Simulation summary

compound, symmetry, case, method, remark, formation energy (E_F = E_g/2) [eV]
monoclinic AgPO3, "P2_1/c, monoclinic", "silver-site vacancy (V_{Ag}), in the growth limit that most favours this defect", r2SCAN with HSE06 band edges, further charges may be stable, -0.16
SrAg2SiS4, I222, "F on S's site, in the growth that favours it most", r2SCAN with HSE06 band edges, -, 1.72
tetragonal CuAlTe2, "I-42d, tetragonal", "aluminum-on-copper antisite defect (Al_{Cu}), in the growth limit that most favours this defect", r2SCAN+rVV10 with HSE06 band edges, further charges may be stable, 2.16
rhombohedral MoTeO6, "R-3, rhombohedral", "tellurium interstitial (Te_{i}), in equilibrium with the host's decomposition products", r2SCAN with HSE06 band edges, further charges may be stable, -3.05
Li3SmSb2, P-3m1, "Sm on Li's site, site 1a at 0 0 0, in the growth that favours it most", r2SCAN with HSE06 band edges, further charges may be stable, 0.59
θ-Al2O3, C2/m, "Mg on Al's site, site 4i at 0.34 0 0.18, in the growth that favours it most", r2SCAN with HSE06 band edges, further charges may be stable, 0.04
2H-YCuO2, P63/mmc, "O vacancy, in the growth that favours it most", r2SCAN with HSE06 band edges, further charges may be stable, 3.96
CsRb2CdH5, I4/mcm, "interstitial Rb, in equilibrium with the phases into which the crystal would decompose", r2SCAN with HSE06 band edges, -, 1.43
cubic ordered Mg0.75Zn0.25Te, "P-43m, cubic", "lithium-on-zinc substitution (Li_{Zn}), in the growth limit that most favours this defect", r2SCAN+rVV10 with HSE06 band edges, further charges may be stable, 0.05
CuPt-ordered In0.5Ga0.5P, R3m, "substitutional dysprosium on the indium site, defect formation energy minimized over growth conditions", r2SCAN with HSE06 band edges, -, 2.03
Ag2GeTe2S, Cmc21, "Ag vacancy, in the growth that favours it most", r2SCAN+rVV10 with HSE06 band edges, -, 0.18
monoclinic ordered ZnTe0.5S0.5, "Cm, monoclinic", "zinc-site vacancy (V_{Zn}), 2a position (0.23, 0, 0.75), optimal growth conditions for forming this defect", r2SCAN with HSE06 band edges, -, 0.72
RhSnS, P21/c, "interstitial H, in the growth that favours it most", r2SCAN with HSE06 band edges, -, 1.25
Cd2GeP4, Pnma, "N on P's site, site 4c at 0.1 0.25 0.42, in the growth that favours it most", r2SCAN with HSE06 band edges, -, 1.93
rhombohedral K3Ag3As2, "R-3m, rhombohedral", "arsenic interstitial (As_{i}), in the growth limit that most favours this defect", r2SCAN+rVV10 with HSE06 band edges, -, 1.89
cubic MgZrIrIn, "F-43m, cubic", "zirconium-site vacancy (V_{Zr}), in the growth limit that most favours this defect", r2SCAN with HSE06 band edges, further charges may be stable, -1.09
tetragonal HgP2, "P4_32_12, tetragonal", "nitrogen-on-phosphorus substitution (N_{P}), Wyckoff site 8b, x = 0.02, y = 0.02, z = 0.63, growth conditions minimizing the defect formation energy", r2SCAN with HSE06 band edges, -, 1.92
cubic ordered Mg0.75Zn0.25O, "P-43m, cubic", "interstitial hydrogen (H_{i}), in the growth limit that most favours this defect", r2SCAN with HSE06 band edges, -, 0.81
orthorhombic BiSbSe3, Pnma, "Bi on Sb's site, in the growth that favours it most", r2SCAN+rVV10 with HSE06 band edges, -, 0.01
orthorhombic ordered MgGe0.5Si0.5N2, "Pmn2_1, orthorhombic", "germanium-on-magnesium antisite defect (Ge_{Mg}), in the growth limit that most favours this defect", r2SCAN with HSE06 band edges, further charges may be stable, 2.05
CaGeO3 perovskite, "Pnma, orthorhombic", "germanium-on-calcium antisite defect (Ge_{Ca}), in the growth limit that most favours this defect", r2SCAN with HSE06 band edges, further charges may be stable, 1.15
Ag2InAlTe4, I-4, "F on Te's site, in the growth that favours it most", r2SCAN+rVV10 with HSE06 band edges, further charges may be stable, 2.19
monoclinic Bi2AsS2, "C2/m, monoclinic", "interstitial hydrogen (H_{i}), in the growth limit that most favours this defect", r2SCAN+rVV10 with HSE06 band edges, -, 1.16
MoFe2P12, Pbcn, "As on P's site, site 8d at 0.09 0.44 0.36, in the growth that favours it most", r2SCAN with HSE06 band edges, -, 0.33